First-principles data

[r2SCAN+U] rhombohedral Mn3Li4O8 (space group R-3m) (remark: the magnetic order is undecided): total spin moment per formula unit = 9.0 μB
[LDA] monoclinic Cu3Ni7 (space group C2/m): magnetic moment per formula unit = 3.02 μB